First-principles data

In experiments on WO3 (P21/c), the refractive index is 2.5 (single crystal, 298 K, mean of principal indices, modified Chaulnes method), the electronic permittivity is 5 (300 K) and the size of the birefringence is 0.42 (single crystal, 298 K, maximum birefringence, modified Chaulnes method).
Task: estimate the r2SCAN shifted to the HSE06 gap result for WO3 (Pnma).
Answer: long-wavelength index of refraction 2.62, electronic dielectric constant 6.86, 589 nm refractive index 2.93, long-wavelength refractive-index anisotropy 0.026, optical birefringence at 589 nm 0.034 and direct-transition absorption onset at α = 1 × 10⁴ cm⁻¹ 2.47 eV